Simulation summary

CdInAsS (space group R3m), S vacancy, in the growth that favours it most by r²SCAN+rVV10 with HSE06 band edges => formation energy at the VBM for charge state +2 0.80 eV, formation energy at the VBM for charge state +1 1.35 eV, formation energy at the VBM for charge state 0 1.30 eV, formation energy at the VBM for charge state -1 2.61 eV, formation energy at the VBM for charge state -2 3.92 eV